First-principles data

## KZrSe2F [P21/m]
r²SCAN+rVV10 results
unit cell volume (10 atoms): 247.7 Å³